Computed values

Task: estimate the r²SCAN with HSE06 band edges result for N replacing O (NO) in tetragonal FOY (in the growth regime where the defect forms most readily).
Answer: formation energy with Fermi level at valence band top (charge +3) -3.19 eV, formation energy with Fermi level at valence band top (charge +2) -1.86 eV, formation energy with Fermi level at valence band top (charge 0) 2.37 eV and formation energy with Fermi level at valence band top (charge -1) 4.69 eV

Q: What does r²SCAN with HSE06 band edges give for O replacing N (ON) in orthorhombic N₅Ta₃ (Cmcm, no. 63) (8f site at (0, 0.05, 0.12), in equilibrium with the host's decomposition products) (remark: further charges may be stable)?
A: The formation energy with Fermi level at valence band top (charge +1) is -1.88 eV and the formation energy with Fermi level at valence band top (charge 0) is 0.35 eV.

Task: estimate the r²SCAN+rVV10 with HSE06 band edges result for Na replacing Ba (NaBa) in NaCl-type BaTe (in the growth regime where the defect forms most readily) (remark: further charges may be stable).
Answer: formation energy with Fermi level at valence band top (charge +1) 1.32 eV, formation energy with Fermi level at valence band top (charge 0) 1.04 eV and formation energy with Fermi level at valence band top (charge -1) 1.33 eV

Q: What does r²SCAN+rVV10 with HSE06 band edges give for S replacing P (SP) in triclinic NaP₁₅ (P-1, no. 2) (2i site at (0.11, 0.91, 0.35), under the growth conditions most favorable for the defect)?
A: The formation energy with Fermi level at valence band top (charge +1) is -0.36 eV, the formation energy with Fermi level at valence band top (charge 0) is 1.16 eV and the formation energy with Fermi level at valence band top (charge -1) is 2.87 eV.

Task: estimate the r²SCAN+rVV10 with HSE06 band edges result for Si replacing B (SiB) in monoclinic BF₁₃Sn₅ (P2₁/c, no. 14) (in the growth regime where the defect forms most readily) (remark: further charges may be stable).
Answer: formation energy with Fermi level at valence band top (charge +1) -1.36 eV

Q: What does r²SCAN+rVV10 with HSE06 band edges give for Sb vacancy in InAlSb2 (P-4m2) (in the growth that favours it most) (remark: further charges may be stable)?
A: The formation energy with Fermi level at valence band top (charge +3) is 2.79 eV, the formation energy with Fermi level at valence band top (charge +2) is 2.65 eV, the formation energy with Fermi level at valence band top (charge +1) is 2.07 eV, the formation energy with Fermi level at valence band top (charge 0) is 2.66 eV, the formation energy with Fermi level at valence band top (charge -1) is 3.23 eV and the formation energy with Fermi level at valence band top (charge -2) is 4.32 eV.

Task: estimate the r²SCAN with HSE06 band edges result for a Lu vacancy defect (VLu) in monoclinic LuO₄Y (Cm, no. 8) (in equilibrium with the host's decomposition products) (remark: further charges may be stable).
Answer: formation energy with Fermi level at valence band top (charge -2) 6.61 eV and formation energy with Fermi level at valence band top (charge -3) 9.01 eV

Q: What does r²SCAN with HSE06 band edges give for C replacing N (CN) in orthorhombic N₂SiZn (Pna2₁, no. 33) (Wyckoff position 4a at (0.11, 0.15, 0.41), chemical potentials most favourable to the defect)?
A: The formation energy with Fermi level at valence band top (charge 0) is 2.57 eV and the formation energy with Fermi level at valence band top (charge -1) is 4.43 eV.

Task: estimate the r²SCAN with HSE06 band edges result for Eu on Ba's site in BaAl(BO3)F2 (P-62c) (in the growth that favours it most) (remark: further charges may be stable).
Answer: formation energy with Fermi level at valence band top (charge -1) 8.47 eV, formation energy with Fermi level at valence band top (charge -2) 16.41 eV and formation energy with Fermi level at valence band top (charge -3) 25.02 eV

Task: estimate the r²SCAN with HSE06 band edges result for Mg replacing Al (MgAl) in α-AlCl₄Cu (in the growth regime where the defect forms most readily) (remark: further charges may be stable).
Answer: formation energy with Fermi level at valence band top (charge 0) 0.95 eV and formation energy with Fermi level at valence band top (charge -1) 2.39 eV

Q: What does r²SCAN+rVV10 with HSE06 band edges give for Sb on W's site in 2H-WSe2 (P63/mmc) (in the growth that favours it most)?
A: The formation energy with Fermi level at valence band top (charge +1) is 3.56 eV, the formation energy with Fermi level at valence band top (charge 0) is 3.49 eV, the formation energy with Fermi level at valence band top (charge -1) is 4.01 eV, the formation energy with Fermi level at valence band top (charge -2) is 5.39 eV and the formation energy with Fermi level at valence band top (charge -3) is 7.11 eV.

Task: estimate the r²SCAN+rVV10 with HSE06 band edges result for a Sn vacancy defect (VSn) in orthorhombic Ag₂S₂SnTe (Imm2, no. 44) (in the growth regime where the defect forms most readily).
Answer: formation energy with Fermi level at valence band top (charge +2) 1.53 eV, formation energy with Fermi level at valence band top (charge +1) 1.25 eV, formation energy with Fermi level at valence band top (charge 0) 1.22 eV, formation energy with Fermi level at valence band top (charge -1) 2.26 eV and formation energy with Fermi level at valence band top (charge -2) 3.52 eV

Q: What does r²SCAN+rVV10 with HSE06 band edges give for N replacing Te (NTe) in orthorhombic AuBaLaSe₂Te (Cmcm, no. 63) (in the growth regime where the defect forms most readily)?
A: The formation energy with Fermi level at valence band top (charge 0) is 3.82 eV and the formation energy with Fermi level at valence band top (charge -1) is 3.85 eV.

Task: estimate the r²SCAN+rVV10 with HSE06 band edges result for P on Te's site in ZnTe (F-43m) (in the growth that favours it most).
Answer: formation energy with Fermi level at valence band top (charge +1) 1.76 eV, formation energy with Fermi level at valence band top (charge 0) 1.01 eV and formation energy with Fermi level at valence band top (charge -1) 1.08 eV

Q: What does r²SCAN with HSE06 band edges give for a Si vacancy defect (VSi) in monoclinic KP₃Si₂ (C2/c, no. 15) (4e (0, 0.06, 0.25), under optimal growth conditions for forming this defect) (remark: further charges may be stable)?
A: The formation energy with Fermi level at valence band top (charge +2) is 0.98 eV, the formation energy with Fermi level at valence band top (charge 0) is 1.66 eV, the formation energy with Fermi level at valence band top (charge -1) is 3.54 eV and the formation energy with Fermi level at valence band top (charge -2) is 4.94 eV.

Task: estimate the r²SCAN with HSE06 band edges result for a Cu vacancy defect (VCu) in orthorhombic CuHoS₂ (Pnma, no. 62) (in the growth regime where the defect forms most readily).
Answer: formation energy with Fermi level at valence band top (charge 0) 1.07 eV and formation energy with Fermi level at valence band top (charge -1) 1.12 eV